Computed values

r²SCAN predicts that the (210) surface of Zr4CN3 (space group Pm-3m) (ending in Zr2CN over Zr2N2) has a work function φ of 2.64 eV.